Computed values

Calculations on orthorhombic Ba₂SrZnS₄ (space group Cmmm, #65) with WC yield an electron effective mass of 0.22 m_0.
With WC, we obtain for tetragonal CsIn₄Br₅ (space group I4/m, #87) an electron effective mass of 0.59 m_0.
Calculations on orthorhombic KCe₂Cl₄F₃ (space group Cmmm, #65) with r2SCAN+U yield an electron effective mass of 24.00 m_0.
With r2SCAN+rVV10, we obtain for hexagonal CsAs₄O₆Br (space group P6/mmm, #191) an electron effective mass of 0.45 m_0.
Calculations on orthorhombic Ca₃SiP₄ (space group Pnma, #62) with r²SCAN yield an electron effective mass of 1.00 m_0.
Calculations on monoclinic ordered LiGaSe₁.₅S₀.₅ (space group C2, #5) with r²SCAN yield an electron effective mass of 0.32 m_0.
With r²SCAN, we obtain for rhombohedral PbZn₃Te₄ (space group R3m, #160) an electron effective mass of 0.50 m_0.
Calculations on BaYBS4 (space group C2/m) with r²SCAN yield an electron effective mass of 0.68 m_0.
With r2SCAN+rVV10, we obtain for CsNa5Se3 (space group Cmcm) an electron effective mass of 0.26 m_0.
Calculations on cubic Ba₂YFeO₆ (space group Fm3̄m, #225) with r2SCAN+U yield an electron effective mass of 0.60 m_0.
With GLLB-SC, we obtain for a sheet of SnS2 (+2.4% biaxial strain in its plane) an electron effective mass of 0.42 m_0.
Calculations on orthorhombic Bi₂TiO₅ (space group Cmcm, #63) with r²SCAN yield an electron effective mass of 0.65 m_0.
With mBJ, we obtain for trigonal Ba₂SnS₃ (space group P3̄m1, #164) an electron effective mass of 0.54 m_0.
Calculations on Sn3NO4F3 (space group R3) with WC (remark: doubtful) yield an electron effective mass of 2.22 m_0.
Calculations on tetragonal silica (space group I4/mcm, #140) with r²SCAN yield an electron effective mass of 0.63 m_0. As measured, SiO2 (amorphous) has an electron mass of 0.5 m_e (film, tunnelling effective mass, thermally grown thin oxide, Fowler-Nordheim tunnelling).
With HSE, we obtain for trigonal Ba₂CaBi₂ (space group P3̄m1, #164) an electron effective mass of 0.11 m_0.
Calculations on rhombohedral AgRhSe₂ (space group R3̄m, #166) with r²SCAN yield an electron effective mass of 0.26 m_0.
Calculations on tetragonal AcCuCl₄ (space group I4₁/a, #88) with r2SCAN+rVV10 yield an electron effective mass of 1.20 m_0.
Calculations on orthorhombic lithium cyanide (space group Pnma, #62) (applied [001]–[010] shear of +1.2%) with GGA-PBEsol yield an electron effective mass of 1.34 m_0.
With r²SCAN, we obtain for AgAlGeS4 (space group I-4) an electron effective mass of 1.60 m_0.
With LDA, we obtain for orthorhombic ordered GeS₀.₅Se₀.₅ (space group Pmn2₁, #31) (+1.6% equibiaxial strain in (010), other strain components zero) (remark: doubtful: it relaxed to a cell whose proportions differ from the given one's by over 8%) an electron effective mass of 0.20 m_0.
With GGA-PBEsol, we obtain for cubic Ca₃ZnO₄ (space group Pm3̄m, #221) an electron effective mass of 0.20 m_0.
With r2SCAN+U, we obtain for monoclinic Li₄FeNbO₆ (space group C2, #5) an electron effective mass of 14.00 m_0.
Calculations on tetragonal ordered Sn₀.₅Si₀.₅O₂ (space group I4̄m2, #119) with SCAN+rVV10 yield an electron effective mass of 0.32 m_0.
With r2SCAN+rVV10, we obtain for triclinic C₇H₇KO₆S (space group P1̄, #2) an electron effective mass of 7.50 m_0.
Calculations on tetragonal YScV₂O₈ (space group I4̄m2, #119) with r²SCAN yield an electron effective mass of 1.20 m_0.
Calculations on LiZnCl3 (space group Cmc21) with r2SCAN+rVV10 yield an electron effective mass of 0.49 m_0.
With GGA-PBEsol, we obtain for hexagonal RbBaAs (space group P6̄2m, #189) (remark: doubtful: the gap is so narrow that the bands may be inverted) an electron effective mass of 0.13 m_0.
Calculations on orthorhombic ordered Hf₀.₂₅Ti₀.₇₅O₂ (space group Immm, #71) (uniaxially strained by +1.6% along [100]) with GFN1-xTB (tight binding) (remark: doubtful) yield an electron effective mass of 1.35 m_0.
With r²SCAN, we obtain for CaSO3 (space group P21/m) an electron effective mass of 1.10 m_0.
With r2SCAN+rVV10, we obtain for triclinic SbS₈Cl₃ (space group P1̄, #2) an electron effective mass of 2.90 m_0.
Calculations on trigonal Rb₃YTa₂O₈ (space group P3̄m1, #164) with r²SCAN yield an electron effective mass of 0.51 m_0.